Calculated properties

When Rb2Au2Se3S [Amm2] is calculated with WC, the unit cell volume is 440.5 Å³, the number of atoms in the cell is 16 and the volume per atom is 27.53 Å³.
We ran r²SCAN on RaLa2CoS5 [I4/mcm] and found that its unit cell volume is 883.8 Å³ and its number of formula units Z is 4.
We ran PBEsol on HfTa₆₃N₆₄ [Fm3̄m] and found that its unit cell volume is 5381 Å³ and its number of formula units Z is 4.
We ran r²SCAN on NaTiVN₃ [Pc] and found that its unit cell volume is 125.3 Å³ and its number of formula units Z is 2.
We ran r²SCAN on InAl₂PAs₂ [P3m1] and found that its unit cell volume (Z = 1) is 142.6 Å³.
When Co2Ni3Cu [P4/mmm] is calculated with EAM (force field), the unit cell volume (Z = 1) is 66.80 Å³ and the volume per atom is 11.13 Å³.
When HfSiS [P4/nmm] is calculated with PBEsol, the unit cell volume (6 atoms) is 97.77 Å³.
When ordered Cd₀.₆Hg₀.₄S [I4̄m2] is calculated with r²SCAN, the unit cell volume is 512.8 Å³, the number of atoms in the cell is 20 and the volume per atom is 25.64 Å³.
When CuAl4 [I4/mmm] is calculated with r²SCAN, the unit cell volume (10 atoms) is 147.7 Å³.
We ran r²SCAN+rVV10 on Ba₄Hf₃S₁₀ [I4/mmm] and found that its unit cell volume is 873.1 Å³ and its number of formula units Z is 2.
When La₃Bi₆Sb₂As [C2/m] is calculated with LDA, the unit cell volume is 682.6 Å³, the number of formula units Z is 2 and the volume per atom is 28.44 Å³.
We ran HSE06 on SnGePt₂O₈ [Immm] and found that its unit cell volume (24 atoms) is 256.5 Å³.
We ran PET-MAD-S 1.6 (machine-learned potential) on In3Al2P2Sb3 [R3m] and found that its unit cell volume (hexagonal axes) is 859.9 Å³ and its number of formula units Z is 3.
When SrSc₂Si₃O₁₀ [P2₁/m] is calculated with r²SCAN, the unit cell volume is 385.3 Å³ and the number of formula units Z is 2.
We ran MACE-MPA-0 (machine-learned potential) on MgNiTh₂N₄ [Pmm2] (remark: doubtful: it relaxed to a cell whose proportions differ from the given one's by over 8%) and found that its unit cell volume is 123.1 Å³ and its number of atoms in the cell is 8.
We ran MS-PBEl on MgYCu₄ [F4̄3m] and found that its unit cell volume is 370.4 Å³ and its number of formula units Z is 4.